{"compound": "film of Zr3GeO8 (101) on WC (11-20)", "method": "r2SCAN+rVV10", "remark": "this method missed its lab check", "zero-frequency relative permittivity of the film's bulk crystal in the out-of-plane direction": 24.4, "electronic contribution to the film material's bulk dielectric constant along the normal": 4.86}
{"compound": "Rb2Ag2PaSe4", "space_group": "C2/m", "method": "r2SCAN+rVV10", "V/N [Å³ per atom]": 28}
{"compound": "Ba4PoSeI2", "space_group": "P2/m", "method": "r2SCAN+rVV10", "V/N [Å³ per atom]": 41}
{"compound": "CsGdSiS4", "space_group": "P212121", "method": "r2SCAN+rVV10", "percentage change in lattice constant a for a volume change of 1%": 0.36, "Δb/b (%) per 1% ΔV/V": 0.24, "axial strain ε_c (%) at a volume strain of 1%": 0.40}
{"compound": "Na3AgO2", "space_group": "Ibam", "system": "calcium-on-sodium substitution, 4a site (0, 0, 0.25), most favorable growth conditions for the defect", "method": "r2SCAN with HSE06 band edges", "remark": "further charges may be stable", "formation energy at the VBM for charge state 0 [eV]": 2.38}
{"compound": "Ti3PtN", "space_group": "Imma", "method": "r2SCAN meta-GGA", "mean Bader charge on titanium atoms [e]": 1.53, "mean Bader charge on platinum atoms [e]": -2.63, "mean Bader charge on nitrogen atoms [e]": -1.96}
{"compound": "MnNiRhSn", "space_group": "I-4m2", "method": "r2SCAN meta-GGA", "C11 [GPa]": 235, "C12 [GPa]": 90.3, "C13 [GPa]": 157, "C33 [GPa]": 207, "C44 [GPa]": 92.7, "C66 [GPa]": 68.9}
{"compound": "film of Cs2S (100) on Si (100)", "method": "r2SCAN+rVV10", "ideal work of separation (W_sep) [J/m2]": 0.882, "shortest interatomic distance across the interface [Å]": 2.18, "interfacial dipole energy [eV]": -3.52}
{"compound": "MnNiCu2", "space_group": "P4/mmm", "method": "r2SCAN meta-GGA", "Im ε_inter at ħω = 3 eV": 11, "Im ε_inter at ħω = 5 eV": 7.2}
{"compound": "Ba2GdGaS5", "space_group": "P-1", "method": "r2SCAN+rVV10", "Ga NQCC (absolute value) [MHz]": 18.2, "highest zero-field quadrupole resonance frequency of the Ga nuclei [MHz]": 10.3}
{"compound": "monoclinic hafnium dioxide", "system": "diffusion of the La_Hf-V_Hf complex, 5- charge state", "method": "HSE06 hybrid DFT", "E_mig along [0 0 1] [eV]": 3.00, "highest TS energy among impurity hops [eV]": 2.72}
{"compound": "CoPt2Pd", "space_group": "P4/mmm", "system": "up-down-up-down spin configuration", "method": "DFT-LDA", "magnetic moment [Bohr magnetons per atom]": 0.0}